PET-OMAD-S (machine-learned potential) run on tantalum ruthenium carbide (TaRu₃C₄) [Cmmm, orthorhombic] finished: conventional cell volume = 159.8 Å³, number of formula units Z = 2, volume per atom = 9.985 Å³